Simulation summary

crystal	space group	case	functional	remark	result	experimental value
Sc2BiS	R-3m	-	r2SCAN meta-GGA	-	energy above hull 94 meV/atom; cohesive energy 4.72 eV/atom; states at Fermi level 0.52 per eV per atom; unenhanced Sommerfeld coefficient 4.88 mJ/(mol K²); density 6.26 g/cm³; formation energy with spin-orbit coupling -1.383 eV/atom	-
Cu2MnCr3Se8	R-3m	-	r2SCAN meta-GGA	-	vibrational entropy (50 K) 42 J/(mol K); vibrational entropy (100 K) 147 J/(mol K); vibrational entropy (200 K) 332 J/(mol K); vibrational entropy (298 K) 459 J/(mol K); vibrational entropy (600 K) 694 J/(mol K); vibrational entropy (1000 K) 872 J/(mol K)	-
Ce3Ru2In3	C2/m	-	r2SCAN meta-GGA	-	energy above hull 1 meV/atom; cohesive energy 4.58 eV/atom; states at Fermi level 0.68 per eV per atom; unenhanced Sommerfeld coefficient 12.72 mJ/(mol K²); density 8.14 g/cm³	-
a-Ta2O5–HfO2–ZrO2 (55 mol% Ta2O5, 26.4 mol% HfO2, 18.6 mol% ZrO2)	-	-	r²SCAN+rVV10	a learned potential made the glass	vibrational entropy at 300 K 2.43 k_B per atom; zero-point energy 70.9 meV/atom	-
Zr3Ru4In	R-3m	-	r2SCAN meta-GGA	-	energy above hull 0.0 meV/atom; cohesive energy 6.21 eV/atom; states at Fermi level 0.45 per eV per atom; unenhanced Sommerfeld coefficient 8.48 mJ/(mol K²); density 9.68 g/cm³	-
SrRuGe3	P63/mmc	(11-20) surface, 6.1 Å film	PBEsol+DMFT	-	electronic heat capacity coefficient γ 3.830 mJ/(mol K²)	-
TiTaMo6	Amm2	-	r2SCAN meta-GGA	-	energy above hull 34 meV/atom; cohesive energy 5.92 eV/atom; states at Fermi level 0.55 per eV per atom; unenhanced Sommerfeld coefficient 10.32 mJ/(mol K²); density 10.53 g/cm³; formation energy with spin-orbit coupling -0.121 eV/atom	-
Fe2Al3	I4/mmm	-	PBEsol+DMFT	-	electronic heat capacity coefficient γ 18.100 mJ/(mol K²)	-
Ni2RhP	Cmcm	-	r2SCAN meta-GGA	-	energy above hull 49 meV/atom; cohesive energy 5.02 eV/atom; states at Fermi level 0.64 per eV per atom; unenhanced Sommerfeld coefficient 6.04 mJ/(mol K²); density 9.06 g/cm³	-
Co2Te	Cmcm	-	PBEsol+DMFT	-	electronic heat capacity coefficient γ 29.892 mJ/(mol K²)	-
V3Cr3Sb2	R32	at 10 gigapascals	PBEsol+DMFT	-	electronic heat capacity coefficient γ 20.040 mJ/(mol K²)	-
ScNbC2	P63/mmc	-	PBEsol+DMFT	-	electronic heat capacity coefficient γ 1.472 mJ/(mol K²)	-
La2Pd3CuGa4	P-4m2	-2.4% strain applied along the [100] axis	PBEsol+DMFT	-	electronic heat capacity coefficient γ 16.08 mJ/(mol K²)	-
Ca2MgNBi	P4/mmm	-	r2SCAN meta-GGA	-	lowest optical phonon at the zone centre (negative if imaginary) 78.46 cm⁻¹; mean linear thermal expansion coefficient at 300 K 13.35 10⁻⁶/K; thermal expansion coefficient across the c axis at 300 K 13.66 10⁻⁶/K; thermal expansion coefficient along the c axis at 300 K 12.72 10⁻⁶/K; mean Grüneisen parameter at 300 K 1.471; heat capacity at constant pressure at 300 K 114.45 J/(mol K)	-
Zr3TaSe8	R-3m	-	r²SCAN+rVV10	-	energy above hull 37 meV/atom; cohesive energy 5.37 eV/atom; states at Fermi level 0.34 per eV per atom; unenhanced Sommerfeld coefficient 9.7 mJ/(mol K²); density 5.98 g/cm³; formation energy with spin-orbit coupling -1.374 eV/atom	-
SrV10O15	Cmce	-	r²SCAN+U	-	vibrational entropy (50 K) 26 J/(mol K); vibrational entropy (100 K) 91 J/(mol K); vibrational entropy (200 K) 270 J/(mol K); vibrational entropy (298 K) 442 J/(mol K); vibrational entropy (600 K) 829 J/(mol K); vibrational entropy (1000 K) 1144 J/(mol K)	-
BiZnO2F	P4mm	-	r²SCAN+rVV10	-	isochoric heat capacity (50 K) 27.0 J/(mol K); isochoric heat capacity (100 K) 55.0 J/(mol K); isochoric heat capacity (200 K) 89.0 J/(mol K); isochoric heat capacity (298 K) 104.5 J/(mol K); isochoric heat capacity (600 K) 119.0 J/(mol K); isochoric heat capacity (1000 K) 122.5 J/(mol K)	-
Ni8RhTe8	Fm-3m	-	r2SCAN meta-GGA	-	energy above hull 6 meV/atom; cohesive energy 3.80 eV/atom; states at Fermi level 0.87 per eV per atom; unenhanced Sommerfeld coefficient 34.7 mJ/(mol K²); density 7.58 g/cm³; formation energy with spin-orbit coupling -0.211 eV/atom	-
YNi4Sn6(001) surface	I-42m	slab thickness = 4.6 Å	PBEsol+DMFT	-	electronic heat capacity coefficient γ 25.30 mJ/(mol K²)	-
PbSi7	R3	-	r2SCAN meta-GGA	-	lowest optical phonon at the zone centre (negative if imaginary) 85.12 cm⁻¹; mean linear thermal expansion coefficient at 300 K 4.471 10⁻⁶/K; mean Grüneisen parameter at 300 K 0.581; heat capacity at constant pressure at 300 K 170.88 J/(mol K); entropy at 298.15 K 199.28 J/(mol K)	-
CoPdNi3(11-20) surface	R3m	slab thickness = 5.1 Å	PBEsol+DMFT	-	electronic heat capacity coefficient γ 145.20 mJ/(mol K²)	-
double perovskite Ca2GaNbO6	-	-	r2SCAN meta-GGA	-	isochoric heat capacity (50 K) 21 J/(mol K); isochoric heat capacity (100 K) 76 J/(mol K); isochoric heat capacity (200 K) 156 J/(mol K); isochoric heat capacity (298 K) 195 J/(mol K); isochoric heat capacity (600 K) 233 J/(mol K); isochoric heat capacity (1000 K) 243 J/(mol K)	-
VRuAs	F-43m	-	r2SCAN meta-GGA	-	lowest optical phonon at the zone centre (negative if imaginary) 218.4 cm⁻¹; mean linear thermal expansion coefficient at 300 K 6.194 10⁻⁶/K; mean Grüneisen parameter at 300 K 1.555; heat capacity at constant pressure at 300 K 68.67 J/(mol K); entropy at 298.15 K 80.73 J/(mol K)	-
CoB	I41/amd	double counting: fixed, bands: r2scan, kelvin: 600	r²SCAN+DMFT at 600 K with a fixed double counting, paramagnetic	-	paramagnet's gap by DMFT 0.0 eV; mass enhancement by DMFT 1.32; electronic heat capacity coefficient γ by DMFT, per formula unit 3.5 mJ/(mol K²); paramagnet's largest lasting local moment along one axis by DMFT 0.12 μB; largest instantaneous local moment along one axis by DMFT 1.39 μB	CoB (Pnma): band gap 0 eV (a metal, no gap), Sommerfeld coefficient 0.66 mJ/(mol K²)